First-principles data

Formula, Symmetry, Case, Functional, avg. phonon energy (e⁻ capture at q = 0) [meV]
β-gallium oxide, C2/m, "nickel-on-gallium substitution (Ni_Ga), site 4i at 0.34 0 0.19", DD-RSH-CAM, 79